We ran r²SCAN+rVV10 shifted to the HSE06 gap on rhombohedral CeAgTeSe (space group R-3m) and found that its computed blueshift of the absorption onset from the bandgap is 0.21 eV, its direct absorption edge (α = 10 μm⁻¹) is 3.36 eV, its direct-transition absorption coefficient α(589 nm) is 0.00 per μm and its ideal solar cell efficiency for a 0.5 μm thick absorber with direct absorption only is 9.3 %.

We ran r²SCAN+rVV10 shifted to the HSE06 gap on rhombohedral RbKHg2Br6 (space group R3) and found that its computed blueshift of the absorption onset from the bandgap is 0.88 eV, its direct absorption edge (α = 10 μm⁻¹) is 2.25 eV, its direct-transition absorption coefficient α(589 nm) is 7.9 per μm and its ideal solar cell efficiency for a 0.5 μm thick absorber with direct absorption only is 10.7 %.

We ran r²SCAN+U shifted to the HSE06 gap on triclinic Li7MoO6 (space group P1) and found that its computed blueshift of the absorption onset from the bandgap is 0.10 eV, its direct absorption edge (α = 10 μm⁻¹) is 3.97 eV, its direct-transition absorption coefficient α(589 nm) is 2.6 per μm and its ideal solar cell efficiency for a 0.5 μm thick absorber with direct absorption only is 13.7 %.

When triclinic CsPd(SO4)2 (space group P-1) is calculated with r²SCAN shifted to the HSE06 gap, the computed blueshift of the absorption onset from the bandgap is 0.03 eV and the direct absorption edge (α = 10 μm⁻¹) is 1.28 eV.

We ran r²SCAN+rVV10 shifted to the HSE06 gap on Na2SrBiH (space group P4/mmm) and found that its computed blueshift of the absorption onset from the bandgap is 1.06 eV, its direct absorption edge (α = 10 μm⁻¹) is 2.11 eV, its direct-transition absorption coefficient α(589 nm) is 10 per μm and its ideal solar cell efficiency for a 0.5 μm thick absorber with direct absorption only is 7.5 %.

When monoclinic Mn5O8 (space group C2/m) is calculated with r²SCAN+U shifted to the HSE06 gap, the computed blueshift of the absorption onset from the bandgap is 0.76 eV, the direct absorption edge (α = 10 μm⁻¹) is 3.57 eV, the direct-transition absorption coefficient α(589 nm) is 0.00 per μm and the ideal solar cell efficiency for a 0.5 μm thick absorber with direct absorption only is 2.7 %.

When Rb2KAg3As2 (space group R-3m) is calculated with r²SCAN+rVV10 shifted to the HSE06 gap, the computed blueshift of the absorption onset from the bandgap is 0.03 eV, the direct absorption edge (α = 10 μm⁻¹) is 2.40 eV, the direct-transition absorption coefficient α(589 nm) is 4.7 per μm and the ideal solar cell efficiency for a 0.5 μm thick absorber with direct absorption only is 23.6 %.

We ran r²SCAN+rVV10 shifted to the HSE06 gap on C28H32B2N8O2S4U (space group P-1) and found that its computed blueshift of the absorption onset from the bandgap is 0.40 eV, its direct absorption edge (α = 10 μm⁻¹) is 3.51 eV, its direct-transition absorption coefficient α(589 nm) is 0.00 per μm and its ideal solar cell efficiency for a 0.5 μm thick absorber with direct absorption only is 3.1 %.